Calculated properties

1. ordered Mg1.5Zn0.5Ag (P4/mmm, no. 123): HSE06 lowest zone-center optical phonon frequency (negative if imaginary) 76.12 cm-1